Computed values

Compound	Symmetry	Method	Remark	Result
gallium scandium indium nitride GaSc2InN4	I4/mmm	MACE-MPA-0 (machine-learned potential)	-	conventional cell volume 184.2 Å³; number of formula units Z 2; volume per atom 11.51 Å³
vanadium platinum silicide VPtSi	P6_3/mmc	DFT-PBEsol	-	volume of the conventional unit cell (6 atoms) 80.96 Å³
barium cadmium neptunium oxide Ba2CdNpO6	P2_1/c	r²SCAN+U	-	unit cell volume 318.0 Å³; number of atoms in the cell 20
alluaudite-type NaCu4(AsO4)3	-	DFT-r2SCAN	-	cell volume V (80 atoms) 967.2 Å³
NbPt2S3Se3	P3m1	rVV10	-	volume of the conventional unit cell (9 atoms) 189.6 Å³
Y5TeSe5	C2/m	SevenNet-0 (machine-learned potential)	-	cell volume 594.7 Å³; number of formula units Z 2; volume per atom 27.03 Å³
NdCrSO6	P-31c	PBE+U	-	unit cell volume 210.8 Å³; number of atoms in the cell 18
zinc titanium vanadium nitride ZnTiV2N2	P6_3/mmc	DFT-r2SCAN	-	conventional cell volume (Z = 2) 131.9 Å³; volume per atom 10.99 Å³
Ir-Fe compound Ir4Fe	R-3m	DFT-PBEsol	doubtful: two programs disagree under PBEsol	volume of the conventional unit cell (hexagonal axes, Z = 3) 203.8 Å³
Ti-V compound TiV5	P-3m1	DFT-r2SCAN	-	cell volume 83.07 Å³; number of atoms in the cell 6; volume per atom 13.85 Å³
Sc2NbWCN3	P3m1	DFT-r2SCAN	-	unit-cell volume 85.76 Å³; number of formula units Z 1
Pt-Co-Al-Ga compound Pt2Co4AlGa5	I4/mmm	HSE12s	-	volume of the unit cell 298.2 Å³; number of formula units Z 2
Mo2Si3C5	Imm2	DFT-PBEsol	-	unit cell volume (Z = 2) 226.5 Å³; volume per atom 11.33 Å³
CsMgH2F	P4/mmm	PET-MAD-S 1.6+D3(BJ) (machine-learned potential)	-	conventional cell volume (Z = 1) 74.16 Å³
In2PBi	I-42d	DFT-r2SCAN	-	cell volume V 502.5 Å³; number of atoms in the cell 16; volume per atom 31.41 Å³
3R-NbS2	-	GFN1-xTB (tight binding)	doubtful: it relaxed to a cell whose proportions differ from the given one's by over 8%	unit-cell volume (hexagonal axes) 143.2 Å³; number of formula units Z 3
barium tin sulfide BaSn2S3	Cmcm	PET-OMat-S (machine-learned potential)	-	volume of the conventional unit cell (24 atoms) 777.3 Å³; volume per atom 32.39 Å³
Nb-W-V compound NbW4V5	P4/mmm	DFT-r2SCAN	-	unit cell volume (10 atoms) 146.6 Å³
alpha-Sr3P2O8	R-3m	WC	-	cell volume V (hexagonal axes, 39 atoms) 487.7 Å³
InHBr	Immm	GAM	-	unit cell volume (Z = 4) 397.6 Å³
lanthanum antimonide LaSb2	Cmce	DFT-PBEsol	-	unit cell volume (24 atoms) 707.7 Å³
La7YBi7IO32	P1	DFT-r2SCAN	-	cell volume (Z = 1) 704.2 Å³; volume per atom 14.67 Å³
strontium indium aluminum germanide SrInAlGe2	P3m1	rev-vdW-DF2	-	cell volume (5 atoms) 128.6 Å³; volume per atom 25.71 Å³
tantalum nitride TaN	P6_3mc	DFT (LDA)	-	cell volume V 50.14 Å³; number of formula units Z 2; volume per atom 12.54 Å³